First-principles data

| crystal | space group | system | functional | remark | result |
|---|---|---|---|---|---|
| HoCuS2 | Pnma, No. 62 | H at an interstitial site (H(i)) | r²SCAN with HSE06 band edges | 4f levels left out | transition level above valence band (+1/-1) 1.60 eV; transition level below conduction band (+1/-1) 1.03 eV |
| monolayer ZrSe3 on Sb(01-12) | - | - | r²SCAN+rVV10 with HSE06 band edges | the sheet didn't stay whole; this method failed a lab check: a barrier's change between two contacts, against spectra | electron barrier 0.662 eV; hole barrier 0.562 eV |